DFT results

[r²SCAN] Ba₂LaO₃ in Immm, #71, Znᵢ: voltage for inserting one zinc atom = -1.52 V, relaxation volume Ω_rel of an interstitial zinc atom = 250.5 Å³, difference in total cell magnetic moment (with minus without one interstitial Zn atom) = 3.94 μB